At the DFT-LDA level, orthorhombic LiCuO [Cmcm] shows a volume of the conventional unit cell (12 atoms) of 143.0 Å³ and a volume per atom of 11.92 Å³.